DFT results

According to r2SCAN meta-GGA, Cu2C2N2TeSe (space group P3m1) has a cell volume V (16 atoms) of 345.2 Å³. At the BLYP level, zinc-blende GaN (space group F-43m) shows a cell volume V (8 atoms) of 98.73 Å³ and a volume per atom of 12.34 Å³. According to DFT (PBEsol), Ni2AgAl5 (space group Imm2) has a cell volume V (Z = 2) of 222.5 Å³. At the r2SCAN meta-GGA level, LaRhGe2 (space group Cmcm) shows a cell volume V of 331.0 Å³, a number of atoms in the cell of 16 and a volume per atom of 20.69 Å³. According to DFT-LDA, ZrPdSe$_4$ (space group P2/m, #10) has a cell volume V (6 atoms) of 127.9 Å³ and a volume per atom of 21.32 Å³. At the B3LYP level, tetragonal PbTiO$_3$ (space group P4mm, #99) (remark: it relaxed far from the starting structure) shows a cell volume V (Z = 1) of 72.20 Å³. According to AM05, CrB-type ScSi (space group Cmcm, #63) has a cell volume V of 141.0 Å³, a number of atoms in the cell of 8 and a volume per atom of 17.63 Å³. At the r2SCAN meta-GGA level, Sr$_7$LaTa$_6$V$_2$O$_{24}$ (space group R3, #146) shows a cell volume V (hexagonal axes) of 1546 Å³ and a number of atoms in the cell of 120. At the r2SCAN+rVV10 level, LiIn$_3$Al$_2$As$_4$Te$_2$ (space group P-4m2, #115) shows a cell volume V (Z = 1) of 330.1 Å³. According to PET-MAD-S 1.6 (machine-learned potential), BeHgC$_2$N$_4$ (space group C222, #21) has a cell volume V (Z = 2) of 205.5 Å³ and a volume per atom of 12.84 Å³. According to r2SCAN meta-GGA, Sc$_3$ZrNi$_4$ (space group R-3m, #166) has a cell volume V (hexagonal axes) of 379.4 Å³ and a number of atoms in the cell of 24. According to DFT (PBEsol), Ca$_3$Rh (space group Pnma, #62) has a cell volume V (16 atoms) of 452.4 Å³ and a volume per atom of 28.27 Å³. According to DFT (PBEsol), Ag$_7$In (space group Fm-3m, #225) has a cell volume V of 549.8 Å³, a number of formula units Z of 4 and a volume per atom of 17.18 Å³. According to DFT (PBE), LaZn$_5$ (space group P6/mmm, #191) has a cell volume V of 110.9 Å³, a number of formula units Z of 1 and a volume per atom of 18.48 Å³. According to PET-OMat-S (machine-learned potential), Li$_3$SeS$_2$ (space group P4/mmm, #123) has a cell volume V of 96.60 Å³ and a number of atoms in the cell of 6. At the PET-OMAD-S (machine-learned potential) level, Ir$_8$Li$_3$ZnGe$_4$ (space group I4/mmm, #139) shows a cell volume V (Z = 2) of 417.9 Å³ and a volume per atom of 13.06 Å³. At the MACE-MPA-0 (machine-learned potential) level, ZnIn$_2$O$_4$ (space group I4/mmm, #139) shows a cell volume V (14 atoms) of 175.6 Å³ and a volume per atom of 12.55 Å³. According to PBE+U, Ba$_2$NiAlF$_9$ (space group P2$_1$, #4) has a cell volume V (Z = 2) of 376.2 Å³. At the revTPSS level, MgPb (space group P-6m2, #187) shows a cell volume V (2 atoms) of 52.37 Å³. According to DFT (PBE), YScGaN3 (space group P3m1) has a cell volume V (Z = 1) of 71.77 Å³. According to HSE06 hybrid DFT, Mg2Sc3Zr (space group P4/mmm) has a cell volume V (Z = 1) of 142.5 Å³. At the r2SCAN meta-GGA level, Mg$_3$Hg$_2$O$_5$ (space group R-3m, #166) shows a cell volume V (hexagonal axes) of 338.7 Å³ and a number of formula units Z of 3. At the r2SCAN meta-GGA level, ordered Hf$_{0.5}$Zr$_{0.5}$O$_2$ (space group P4/mmm, #123) shows a cell volume V (6 atoms) of 64.88 Å³. At the HSE06+D3 level, Ba2TbNbO6 (space group I4/m) shows a cell volume V of 294.0 Å³ and a number of formula units Z of 2. At the r2SCAN meta-GGA level, La5CoIn2 (space group Pbam) shows a cell volume V (Z = 2) of 506.2 Å³ and a volume per atom of 31.64 Å³. According to r2SCAN meta-GGA, PtRh$_2$O$_5$ (space group C2/c, #15) has a cell volume V (Z = 4) of 349.8 Å³ and a volume per atom of 10.93 Å³. According to r2SCAN meta-GGA, MoB (space group P-6m2, #187) has a cell volume V of 22.70 Å³ and a number of formula units Z of 1. According to r2SCAN meta-GGA, TiNbPdCu (space group P4mm, #99) has a cell volume V (Z = 1) of 61.12 Å³. At the PET-OMat-S (machine-learned potential) level, PbNi$_2$O$_3$ (space group Cmmm, #65) (remark: doubtful: it relaxed to a cell whose proportions differ from the given one's by over 8%) shows a cell volume V (12 atoms) of 165.2 Å³. At the r2SCAN+SOC level, In2GaTe2Se (space group P-3m1) shows a cell volume V of 161.3 Å³, a number of atoms in the cell of 6 and a volume per atom of 26.89 Å³. At the r2SCAN meta-GGA level, Pd5Zn2In2 (space group P-3m1) shows a cell volume V of 141.4 Å³ and a number of atoms in the cell of 9. According to DFT (PBE), NdFe2Hg4 (space group Pmn21) has a cell volume V (Z = 4) of 605.1 Å³ and a volume per atom of 21.61 Å³.